Simulation summary

When Ta3C2 (space group #127) is calculated with PET-OMat-S (machine-learned potential), the unit cell volume (Z = 2) is 122.5 Å³.